Calculated properties

(010)-oriented orthorhombic Mg1 S4 Ta2 surface [Imm2], terminated by 2 S over 2 Ta, from the bulk band edges by r2SCAN → surface ionization energy 5.59 eV
tetragonal Ag1 Cu2 S4 Ta1 [P-42m], at 600 K by r2SCAN → lattice thermal conductivity (a) 1.6 W/(m K), lattice thermal conductivity (b) 1.6 W/(m K), lattice thermal conductivity (c) 1.2 W/(m K)